MnCrP2 (P6_3/mmc, #194) / PET-OMat-S (machine-learned potential) / conventional cell volume: 98.87 Å³ / number of atoms in the cell: 8
Ag5CuSn2 (Pmm2, #25) / PW91 / conventional cell volume: 150.5 Å³ / number of formula units Z: 1 / volume per atom: 18.82 Å³
h-holmium manganite / MS2 / conventional cell volume: 361.8 Å³ / number of atoms in the cell: 30
aluminum vanadate (I4_1/a, #88) / GGA-PBEsol / conventional cell volume (24 atoms): 235.3 Å³
InGaAl6Sb8 (Cm, #8) / PET-OMAD-S (machine-learned potential) / conventional cell volume: 948.7 Å³ / number of formula units Z: 2
PbBeSTe (I-4m2, #119) / r²SCAN / conventional cell volume: 403.1 Å³ / number of atoms in the cell: 16
C8H4BrNO3 (Pna21) / r2SCAN+rVV10 / conventional cell volume (Z = 4): 750.0 Å³ / volume per atom: 11.03 Å³
bismuth scandate (Pnma, #62) / r²SCAN / conventional cell volume: 1096 Å³ / number of atoms in the cell: 80
KSiON (P212121) / r²SCAN / conventional cell volume (16 atoms): 215.4 Å³
Pd6PtAu5 (Immm, #71) / r²SCAN / conventional cell volume (24 atoms): 383.5 Å³ / volume per atom: 15.98 Å³
HfCo6Ge6 (P6/mmm, #191) / r²SCAN / conventional cell volume (Z = 1): 166.8 Å³
HfZrSi2S8 (I-4m2, #119) / GGA-PBEsol / conventional cell volume: 494.8 Å³ / number of atoms in the cell: 24
In2Al3GaN2As4 (P1, #1) / GGA-PBEsol / conventional cell volume: 234.1 Å³ / number of atoms in the cell: 12
Cs2K2Mn3O6 (C2/m, #12) / PBE+U / conventional cell volume (26 atoms): 576.2 Å³
YLuSiGeO7 (P1, #1) / r²SCAN / conventional cell volume (Z = 1): 146.7 Å³ / volume per atom: 13.34 Å³
BaSrCu2P2 (P-3m1) / r²SCAN / conventional cell volume (6 atoms): 131.9 Å³